formula, space group, method, cell volume V (24 atoms) [Å³], volume per atom [Å³]
GeSnO4, No. 9, r2SCAN+D3(BJ), 434.4, 18.10